* Ag4Cu (110) (space group Pmmm), 4.5 Å slab: DFT-HSE06 theoretical energy gap 0.00 eV
* IrTe3 (space group P21/c): r2SCAN+rVV10 5d-projected electron count per Ir site in the occupied bands 8.0, band center ε_5d − E_VBM of occupied Ir states -3.09 eV, 5s-projected electron count per Te site in the occupied bands 1.9, band center ε_5s − E_VBM of occupied Te states -11.73 eV, 5p-projected electron count per Te site in the occupied bands 4.1, band center ε_5p − E_VBM of occupied Te states -3.50 eV
* Al2O3, K migration by the interstitial mechanism, θ-phase, charge +1: DFT-HSE06 (remark: this method missed its lab check) E_mig for diffusion along [0 1 0] 0.77 eV
* BeIn2S4 (space group Pnma): DFT-r2SCAN cell volume per atom 20.5 Å³ per atom
* CdHgP4 (space group F222): PET-OMAD-S (machine-learned potential) bulk elastic modulus 49 GPa
* Sr7LaTa6V2O24 (space group R3): DFT-r2SCAN energy relative to competing phases 38 meV/atom
* sulphohalite (Na6(SO4)2ClF), n-type conduction: HSE06 with spin–orbit coupling Seebeck coefficient at 900 K and a carrier concentration of 1e+18 cm⁻³ -560 μV/K, Seebeck coefficient at 900 K and a carrier concentration of 1e+19 cm⁻³ -362 μV/K, Seebeck coefficient at 900 K and a carrier concentration of 1e+20 cm⁻³ -176 μV/K
* Ba2YTaO6 (space group Fm-3m), W on Ta's site: DFT-HSE06 (remark: The perfect crystal gains by a distortion that a defect or a carrier set off in another calculation, so it is probably unstable at 0 K, and these numbers are for the undistorted form) charge-state transition level (0/+) referenced to the VBM 3.66 eV, charge-state transition level (0/+) under the CBM 1.30 eV, charge-state transition level (−/0) referenced to the VBM 4.13 eV, charge-state transition level (−/0) under the CBM 0.84 eV, charge-state transition level (2−/−) referenced to the VBM 4.69 eV, charge-state transition level (2−/−) under the CBM 0.27 eV
* moncheite (platinum ditelluride): r2SCAN+rVV10 average Bader charge of Pt -0.45 e, average Bader charge of Te 0.22 e
* HfMn3P2 (space group I4mm), using the HfTi3P2 cell parameters: MACE-MPA-0 (machine-learned potential) lowest zone-centre optic mode frequency (negative when imaginary) 92.22 cm^-1
* scandium iodide (ScI3) (space group R-3), Zn incorporated on the Sc sublattice (ZnSc), growth conditions most conducive to defect formation: r2SCAN+rVV10 with HSE06 band edges (remark: further charges may be stable) formation energy with the Fermi level at midgap 1.38 eV
* Rh3SiB (space group P21/m): DFT-r2SCAN color coordinate L* 74, a* coordinate in CIELAB color space 1, b* (CIELAB color) 2, CIELAB chroma C* 3